Simulation summary

Crystal; Space group; Functional; Remark; K/G; Longitudinal wave speed c_L [km s⁻¹]; Shear sound velocity [km s⁻¹]; Average sound velocity [km s⁻¹]; Debye temperature T_D [K]; Minimum lattice thermal conductivity κ_min [W/m·K]
HfZr2IrCu2Al3; Amm2; DFT-r2SCAN; metallic, and in good metals electrons carry most of the heat; 1.99; 5.39; 2.96; 3.29; 384; 0.96